First-principles data

Hf<sub>2</sub>RuCu [Fm-3m] by HSE06 -> unit-cell volume 272.3 Å³, number of atoms in the cell 16
MnCoF6 [R-3] by r2SCAN -> unit-cell volume (hexagonal axes, 24 atoms) 275.9 Å³
Fe<sub>3</sub>PdO [Pm-3m] by PBEsol -> unit-cell volume 55.57 Å³, number of formula units Z 1
Ba2(AsO4)F [C2/m] by r2SCAN+rVV10 -> unit-cell volume 2618 Å³, number of formula units Z 20, volume per atom 16.36 Å³
Pb3As2 [R-3m] by vdW-DF3-opt2 -> unit-cell volume (hexagonal axes, Z = 3) 436.8 Å³
PbTe<sub>2</sub> [Pa-3] by PBEsol -> unit-cell volume 444.1 Å³, number of formula units Z 4
AuPS<sub>2</sub> [Pm] by r2SCAN+D3(BJ) -> unit-cell volume (4 atoms) 87.19 Å³
Nb<sub>3</sub>WC<sub>4</sub> [Pm-3m] by PBEsol -> unit-cell volume 86.24 Å³, number of formula units Z 1
Pb<sub>2</sub>HfOS<sub>3</sub> [Immm] by MACE-MPA-0 (machine-learned potential) -> unit-cell volume (Z = 2) 313.5 Å³
Sc<sub>5</sub>Co<sub>2</sub> [C2/c] by r2SCAN -> unit-cell volume (28 atoms) 549.9 Å³
Hf<sub>3</sub>V<sub>8</sub>Al [R3m] by r2SCAN -> unit-cell volume (hexagonal axes) 583.9 Å³, number of atoms in the cell 36, volume per atom 16.22 Å³
HgSe [Pmmn] by PET-OMat-S (machine-learned potential) -> unit-cell volume 405.8 Å³, number of formula units Z 6, volume per atom 33.82 Å³
K<sub>2</sub>PdCl<sub>4</sub> [P4/mmm] by r2SCAN -> unit-cell volume (Z = 1) 204.6 Å³
Si<sub>5</sub>C<sub>3</sub>Ge<sub>2</sub> [Cm] by r2SCAN -> unit-cell volume 277.2 Å³, number of formula units Z 2
TaZr<sub>2</sub>NbSi<sub>4</sub> [Pmmm] by PET-MAD-S 1.6 (machine-learned potential) -> unit-cell volume (8 atoms) 136.3 Å³
Li7Si2O6(AsO4) [C2] by r2SCAN -> unit-cell volume (Z = 2) 396.4 Å³, volume per atom 9.910 Å³